Simulation summary

Task: estimate the r²SCAN with HSE06 band edges result for a substitutional Na impurity at the Sr site (Na_Sr) in monazite-type SrSeO4 (chemical potential limit: equilibrium with host decomposition phases).
Answer: formation energy with Fermi level in mid gap 0.67 eV

Task: estimate the r²SCAN+rVV10 with HSE06 band edges result for Co on In's site in zinc-blende InP in F-43m (in the growth that favours it most) (remark: further charges may be stable).
Answer: formation energy with Fermi level in mid gap 1.72 eV

Task: estimate the r²SCAN with HSE06 band edges result for a substitutional Al impurity at the Si site (Al_Si) in KNa2YSi6O15 in Imma (Wyckoff position 16j (0.17, 0.15, 0.47), chemical potential limit giving the lowest defect formation energy).
Answer: formation energy with Fermi level in mid gap 0.56 eV

Q: What does r²SCAN+rVV10 with HSE06 band edges give for a substitutional I impurity at the Te site (I_Te) in Na14Mg2Te9 in P-3 (Wyckoff position 1a at (0, 0, 0), chemical potentials most favourable to the defect)?
A: The formation energy with Fermi level in mid gap is -0.05 eV.

Q: What does r²SCAN with HSE06 band edges give for interstitial vanadium in V2Te2O9 in P21/c (at the allowed chemical potentials that minimize its formation energy) (remark: further charges may be stable)?
A: The formation energy with Fermi level in mid gap is 0.46 eV.

Q: What does r²SCAN+rVV10 with HSE06 band edges give for a substitutional F impurity at the O site (F_O) in C12H16CaK2N12O16 in C2/m (4i site at (0.11, 0, 0.33), in equilibrium with the host's decomposition products)?
A: The formation energy with Fermi level in mid gap is 0.52 eV.

Q: What does r²SCAN with HSE06 band edges give for a substitutional F impurity at the O site (F_O) in AgIr(SO4)2 in C2/m (4i site at (0.29, 0, 0.89), under the growth conditions most favorable for the defect)?
A: The formation energy with Fermi level in mid gap is 1.42 eV.

Task: estimate the r²SCAN+rVV10 with HSE06 band edges result for a substitutional Nb impurity at the W site (Nb_W) in WS2 in P-6m2 (Wyckoff position 1a at (0, 0, 0), chemical potentials most favourable to the defect) (remark: further charges may be stable).
Answer: formation energy with Fermi level in mid gap -0.41 eV

Q: What does r²SCAN with HSE06 band edges give for a substitutional F impurity at the Se site (F_Se) in TbErAg2Se4 in Cmm2 (Wyckoff position 4d (0.2, 0, 0.72), growth conditions most favorable for the defect) (remark: further charges may be stable)?
A: The formation energy with Fermi level in mid gap is 2.02 eV.

Task: estimate the r²SCAN+rVV10 with HSE06 band edges result for interstitial Ba (Ba_i) in rock-salt BaTe in Fm-3m (at the allowed chemical potentials that minimize its formation energy) (remark: further charges may be stable).
Answer: formation energy with Fermi level in mid gap 1.16 eV

Q: What does r²SCAN+rVV10 with HSE06 band edges give for F on Te's site in AgInTeS in Cc (in the growth that favours it most)?
A: The formation energy with Fermi level in mid gap is 1.24 eV.

Task: estimate the r²SCAN with HSE06 band edges result for a H interstitial defect (H_i) in ordered In1.75Ga0.25O3 in C2/c (at the allowed chemical potentials that minimize its formation energy).
Answer: formation energy with Fermi level in mid gap -0.54 eV